First-principles data

GaIrSrZn (R3m, no. 160) was studied in r2SCAN+rVV10, where its density of states N(E) averaged over approximately E_F ± 0.4 eV equals 0.456 states/eV per atom.
CaMn₂O₁₀P₂ (Fddd, no. 70) was studied in r2SCAN+U, where its shear modulus G equals 88.5 GPa, its elastic modulus (E) equals 220 GPa, its Poisson coefficient equals 0.24, its mass density equals 3.91 g/cm3, its bulk modulus equals 140 GPa and its universal anisotropy equals 0.26.
Within DFT (r2SCAN), Ca₂SrZn (P4mm, no. 99) is found to have a reflectance dip wavelength of 460 nm and a reflectance at the local minimum of the reflection spectrum of 43 %.
La4As2PS (P2/m) was studied in r2SCAN+rVV10, where its ħω_p equals 3.35 eV, its v_F,rms equals 6.83 ×10⁵ m/s, its ρλ equals 30.0 ×10⁻¹⁶ Ω m², its minimum plasma frequency equals 3.33 eV, its ω_p,max equals 3.36 eV and its electrical resistivity times electron mean free path (ρ·λ) for transport along the best axis equals 29.5 ×10⁻¹⁶ Ω m².
AsF₆LiSn (P3, no. 143) was studied in r2SCAN+rVV10 shifted to the HSE06 gap, where its refractive index at 589 nm (E ⊥ c) equals 1.68 and its refractive index at 589 nm for light polarized along c equals 1.61.
Within r2SCAN+rVV10, an amorphous solid of 65.0% SiO2, 5.0% B2O3, 17.6% K2O, 7.5% CaO, 4.9% MgO by moles (remark: a learned potential made the glass) is found to have a longitudinal sound velocity v_l of 4.67 km s⁻¹ and a shear-wave velocity V_S of 2.71 km s⁻¹.
Within r2SCAN+rVV10, ScSnTe₃ (P2₁/m, no. 11) is found to have a shear modulus G of 13 GPa and an elastic modulus (E) of 34 GPa.
Cl₈H₂PdTl (P-1, no. 2) was studied in r2SCAN+rVV10, where its ΔE_hull equals 34 meV atom⁻¹, its cohesive energy equals 2.54 eV/atom, its mass density equals 3.60 g/cm3 and its ΔE_f with SOC equals -0.703 eV/atom.